First-principles data

TiV2Se4 (C2/m) by r2SCAN shifted to the HSE06 gap => RI (long-wavelength limit) 4.67, ε∞ 21.8, real part of the complex refractive index at 589 nm 2.80, double refraction at long wavelengths 1.043, Δn at 589 nm 0.995, direct optical absorption onset E_onset at 1 μm⁻¹ 0.69 eV